compound; symmetry; case; functional; result; measured
LaMnSi2; Cmcm; (061) surface; r2SCAN; surface formation energy 1.03 J m⁻²; -
cryolite (Na3AlF6); -; -; revPBE+D3; static dielectric constant 6.5; static permittivity 6 (bulk value)
Ti3Ta3Sb2; R32; -; r2SCAN; "mean Bader charge on titanium atoms 1.03 e; mean Bader charge on tantalum atoms -0.11 e; mean Bader charge on antimony atoms -1.38 e"; -
Mg3SnCl8; R-3m; -; r2SCAN+rVV10; "density of states effective mass for electrons 1.6 m_0; effective density of states in the conduction band at room temperature 5.1e+19 cm^-3; energy separation between the two lowest conduction bands 0.65 eV; effective mass of holes 1.6 m_0; DOS effective mass m*_DOS (holes) 7.1 m_0; 300 K effective density of valence-band states N_V 4.7e+20 cm^-3"; -
AlCr3VSe8; R3m; -; r2SCAN; magnetic moment 0.77 Bohr magnetons per atom; -
K8NaLi3Sb4; Imm2; -; PET-MAD-S 1.6 (machine-learned potential); lowest ω_opt(Γ) (< 0 if imaginary) 44.72 cm⁻¹; -
Ti2FeCo; P4/mmm; -; r2SCAN; "unscreened intraband plasma energy 4.85 eV; lowest plasmon frequency 15.81 eV; percentage of solar radiation absorbed by an opaque slab 46 %; fraction of daylight transmitted by a 10-nm-thick film 19 %; spectral extent of optical hyperbolicity 0.00 eV; ⟨ε_2^inter⟩ (800–2500 nm) 18"; -
NaAlSbH; P6_3mc; -; PBEsol; "lowest ω_opt(Γ) (< 0 if imaginary) 42.47 cm⁻¹; ε_∞ (isotropic average) 7.941; orientationally averaged refractive index in the long-wavelength limit 2.818; birefringence (n_e − n_o) -0.703"; -
Ba6ZrS8; Fm-3m; -; r2SCAN+rVV10; "principal EFG component V_zz at the Ba site 8.60 ×10²¹ V/m²; asymmetry parameter of the electric field gradient at Ba 0.46; absolute value of the nuclear quadrupole coupling constant of barium 49.1 MHz; highest Ba NQR frequency 25.4 MHz; principal EFG component V_zz at the Zr site 0.00 ×10²¹ V/m²"; -
C14H15Cl2N3Zn; P-1; -; r2SCAN+rVV10; "mean Bader atomic volume of nitrogen 13.1 Å³; mean Bader atomic volume of hydrogen 6.7 Å³; mean Bader atomic volume of zinc 12.1 Å³; mean Bader atomic volume of carbon 10.3 Å³; mean Bader atomic volume of chlorine 33.1 Å³"; -
TiTa; P4/nmm; -; r2SCAN; "ε″ (interband, 0.5 eV) 99; ε″ (interband, 0.75 eV) 59; ε″ (interband, 1 eV) 44; ε″ (interband, 1.25 eV) 28; ε″ (interband, 1.5 eV) 19; ε″ (interband, 2 eV) 9.9"; -
Zr5Ge2Te; I4/mcm; -; r2SCAN; "11 component of the elastic stiffness tensor in Voigt notation 250 GPa; 12 component of the elastic stiffness tensor in Voigt notation 69.2 GPa; 13 component of the elastic stiffness tensor in Voigt notation 77.2 GPa; 33 component of the elastic stiffness tensor in Voigt notation 208 GPa; 44 component of the elastic stiffness tensor in Voigt notation 80.1 GPa; 66 component of the elastic stiffness tensor in Voigt notation 79.4 GPa"; -